First-principles data

crystal, space group, theory, result
In2PtLi, Fm-3m, PET-OMAD-S (machine-learned potential), shear modulus (Hill average) 27.57 GPa; Young's modulus (Hill average) 75.36 GPa; elastic constant C11 105.6 GPa; elastic constant C12 88.54 GPa; elastic constant C44 57.12 GPa; Poisson's ratio (Hill average) 0.367
Sc2CdO, R3m, MACE-MPA-0 (machine-learned potential), shear modulus (Hill average) 53.64 GPa; Young's modulus (Hill average) 138.6 GPa; elastic constant C11 205.4 GPa; elastic constant C12 91.06 GPa; elastic constant C13 61.62 GPa; elastic constant C33 169.5 GPa
Cu3HfS4, P-43m, MACE-MPA-0 (machine-learned potential), shear modulus (Hill average) 21.11 GPa; Young's modulus (Hill average) 51.76 GPa; elastic constant C11 68.33 GPa; elastic constant C12 13.06 GPa; elastic constant C44 17.61 GPa; Poisson's ratio (Hill average) 0.226
Pd2SrGeP, I4mm, PET-OMAD-S (machine-learned potential), shear modulus (Hill average) 45.07 GPa; Young's modulus (Hill average) 117.0 GPa; elastic constant C11 163.0 GPa; elastic constant C12 47.09 GPa; elastic constant C13 74.43 GPa; elastic constant C33 152.5 GPa
PdNbGeSi, Pmn21, PET-OMat-S (machine-learned potential), shear modulus (Hill average) 43.18 GPa; Young's modulus (Hill average) 117.3 GPa; Poisson's ratio (Hill average) 0.358; longitudinal speed of sound in a polycrystal 5.117 km/s; transverse speed of sound in a polycrystal 2.404 km/s; elastic Debye temperature 315.4 K
ZnBeS2, Pmn21, PBEsol, shear modulus (Hill average) 47.17 GPa; Young's modulus (Hill average) 119.7 GPa; Poisson's ratio (Hill average) 0.269; longitudinal speed of sound in a polycrystal 6.552 km/s; transverse speed of sound in a polycrystal 3.682 km/s
PbCo6Fe5, Immm, MACE-MPA-0 (machine-learned potential), shear modulus (Hill average) 79.12 GPa; Young's modulus (Hill average) 208.7 GPa; Poisson's ratio (Hill average) 0.319; longitudinal speed of sound in a polycrystal 5.662 km/s; transverse speed of sound in a polycrystal 2.920 km/s; elastic Debye temperature 419.1 K
ZnHgIn2F10, P-1, PET-MAD-S 1.6 (machine-learned potential), shear modulus (Hill average) 17.98 GPa; Young's modulus (Hill average) 45.84 GPa; highest zone-centre vibration of the computed cell 575.4 cm⁻¹; Poisson's ratio (Hill average) 0.275; longitudinal speed of sound in a polycrystal 3.182 km/s; transverse speed of sound in a polycrystal 1.773 km/s
Ti3HfCN3, Pm-3m, PET-OMAD-S (machine-learned potential), shear modulus (Hill average) 168.2 GPa; Young's modulus (Hill average) 412.5 GPa; elastic constant C11 562.0 GPa; elastic constant C12 95.44 GPa; elastic constant C44 134.8 GPa; Poisson's ratio (Hill average) 0.226
CoVSi, F-43m, PET-OMat-S (machine-learned potential), shear modulus (Hill average) 95.86 GPa; Young's modulus (Hill average) 246.2 GPa; elastic constant C11 315.4 GPa; elastic constant C12 127.7 GPa; elastic constant C44 97.22 GPa; Poisson's ratio (Hill average) 0.284
PbGeSi, P-3m1, SevenNet-l3i5 (machine-learned potential), shear modulus (Hill average) 9.44 GPa; Young's modulus (Hill average) 26.62 GPa; elastic constant C11 71.79 GPa; elastic constant C12 32.62 GPa; elastic constant C13 36.97 GPa; elastic constant C33 87.97 GPa
AlFe4Hf3, R-3m, PET-OMat-S (machine-learned potential), shear modulus (Hill average) 86.51 GPa; Young's modulus (Hill average) 221.6 GPa; elastic constant C11 279.6 GPa; elastic constant C12 107.5 GPa; elastic constant C13 120.4 GPa; elastic constant C33 261.6 GPa
NiMoAs2, P63/mmc, MACE-MPA-0 (machine-learned potential), shear modulus (Hill average) 77.00 GPa; Young's modulus (Hill average) 200.7 GPa; elastic constant C11 231.9 GPa; elastic constant C12 105.1 GPa; elastic constant C13 145.2 GPa; elastic constant C33 311.1 GPa
CdK2F6, Fm-3m, PET-MAD-S 1.6 (machine-learned potential), shear modulus (Hill average) 11.07 GPa; Young's modulus (Hill average) 28.25 GPa; elastic constant C11 33.35 GPa; elastic constant C12 14.93 GPa; elastic constant C44 12.51 GPa; Poisson's ratio (Hill average) 0.277
AlB2-type yttrium diboride, P6/mmm, PET-OMat-S (machine-learned potential), shear modulus (Hill average) 147.3 GPa; Young's modulus (Hill average) 332.8 GPa; elastic constant C11 333.2 GPa; elastic constant C12 36.01 GPa; elastic constant C13 73.59 GPa; elastic constant C33 315.4 GPa
Al2CuCo2Ti, Amm2, PET-OMat-S (machine-learned potential), shear modulus (Hill average) 54.32 GPa; Young's modulus (Hill average) 144.8 GPa; Poisson's ratio (Hill average) 0.333; longitudinal speed of sound in a polycrystal 5.918 km/s; transverse speed of sound in a polycrystal 2.963 km/s; elastic Debye temperature 424.5 K
CaSr5O6, C2/m, PET-MAD-S 1.6 (machine-learned potential), shear modulus (Hill average) 61.14 GPa; Young's modulus (Hill average) 150.3 GPa; Poisson's ratio (Hill average) 0.229; longitudinal speed of sound in a polycrystal 6.042 km/s; transverse speed of sound in a polycrystal 3.583 km/s; elastic Debye temperature 462.3 K
ordered Mo0.5W0.5Fe4, Cmmm, PET-OMat-S (machine-learned potential), shear modulus (Hill average) 75.01 GPa; Young's modulus (Hill average) 198.4 GPa; highest zone-centre vibration of the computed cell 283.9 cm⁻¹; energy of mixing from MoFe4 and WFe4 in the I4/mmm structure -0.123 meV/atom; Poisson's ratio (Hill average) 0.322; longitudinal speed of sound in a polycrystal 5.412 km/s
CdTi4C3, P63/mmc, PET-OMAD-S (machine-learned potential), shear modulus (Hill average) 85.61 GPa; Young's modulus (Hill average) 214.7 GPa; elastic constant C11 307.0 GPa; elastic constant C12 92.39 GPa; elastic constant C13 71.11 GPa; elastic constant C33 239.5 GPa
rock-salt strontium polonide, -, HSE06, shear modulus (Hill average) 19.03 GPa; Young's modulus (Hill average) 47.29 GPa; elastic constant C11 71.47 GPa; elastic constant C12 10.19 GPa; elastic constant C44 13.69 GPa; Poisson's ratio (Hill average) 0.243
La6N4SO, C2/m, MACE-MPA-0 (machine-learned potential), shear modulus (Hill average) 49.15 GPa; Young's modulus (Hill average) 127.3 GPa; Poisson's ratio (Hill average) 0.295; longitudinal speed of sound in a polycrystal 5.029 km/s; transverse speed of sound in a polycrystal 2.713 km/s; elastic Debye temperature 335.4 K
NaLi3Ti4Ir4Sn4, P-43m, MACE-MPA-0 (machine-learned potential), shear modulus (Hill average) 54.27 GPa; Young's modulus (Hill average) 145.6 GPa; highest zone-centre vibration of the computed cell 405.7 cm⁻¹; energy of mixing from LiTiIrSn and NaTiIrSn in the F-43m structure 7.256 meV/atom; Poisson's ratio (Hill average) 0.341; longitudinal speed of sound in a polycrystal 4.837 km/s
BiMg4SbN6, Cm, PBEsol, shear modulus (Hill average) 53.90 GPa; Young's modulus (Hill average) 139.5 GPa; highest zone-centre vibration of the computed cell 700.5 cm⁻¹; energy of mixing from Mg2SbN3 and Mg2BiN3 in the Cmc21 structure 2.066 meV/atom; Poisson's ratio (Hill average) 0.294; longitudinal speed of sound in a polycrystal 6.040 km/s
Sn2K2O5, C2/m, MACE-MPA-0 (machine-learned potential), shear modulus (Hill average) 11.87 GPa; Young's modulus (Hill average) 32.63 GPa; Poisson's ratio (Hill average) 0.374; longitudinal speed of sound in a polycrystal 3.926 km/s; transverse speed of sound in a polycrystal 1.759 km/s; elastic Debye temperature 221.3 K